Simulation summary

Task: estimate the PET-OMat-S (machine-learned potential) result for orthorhombic Al1 Ge1 Sc2 Si1 (space group Imm2, no. 44) (remark: without LO-TO splitting).
Answer: highest phonon wavenumber at q = 0 (without LO–TO splitting) 362 cm⁻¹

Task: estimate the DFT (PBEsol) result for orthorhombic As3 Cu1 Ge2 (space group Imm2, no. 44) (remark: without LO-TO splitting).
Answer: highest phonon wavenumber at q = 0 (without LO–TO splitting) 272 cm⁻¹

Q: What does DFT (PBEsol) give for rhombohedral Co2NiGe2 (cobalt nickel germanide) (space group R3m, no. 160) (under an applied pressure of 12 GPa) (remark: without LO-TO splitting)?
A: The highest phonon wavenumber at q = 0 (without LO–TO splitting) is 302 cm⁻¹.

Q: What does r2SCAN+rVV10 give for orthorhombic RbCdCl3 (rubidium cadmium chloride) (space group Pnma, no. 62) (remark: without LO-TO splitting)?
A: The highest phonon wavenumber at q = 0 (without LO–TO splitting) is 258 cm⁻¹.

Task: estimate the HSE06 hybrid DFT result for trigonal C1 Hf1 Si1 Sn1 (space group P3m1, no. 156) (remark: without LO-TO splitting).
Answer: highest phonon wavenumber at q = 0 (without LO–TO splitting) 878 cm⁻¹

Task: estimate the PET-MAD-S 1.6+D3(BJ) (machine-learned potential) result for monoclinic Cl3 I1 Pt1 (space group C2/m, no. 12) (biaxially strained by -1.2% in the (001) plane) (remark: without LO-TO splitting).
Answer: highest phonon wavenumber at q = 0 (without LO–TO splitting) 329 cm⁻¹

Q: What does Stillinger-Weber (force field) give for CdZn5S5Se (space group P3m1) (remark: without LO-TO splitting)?
A: The highest phonon wavenumber at q = 0 (without LO–TO splitting) is 461 cm⁻¹.

Q: What does DFT (PBEsol) give for trigonal Cs2RbBr3 (cesium rubidium bromide) (space group P-3m1, no. 164) (remark: without LO-TO splitting)?
A: The highest phonon wavenumber at q = 0 (without LO–TO splitting) is 101 cm⁻¹.